crystal	space group	method	thermoelastic relaxation strength at 300 K by HSE06 [parts per thousand]
MgGeAs2	I-42d	derived from first-order quasi-harmonic phonons in HSE06 (with r2SCAN's k-mesh correction)	2.75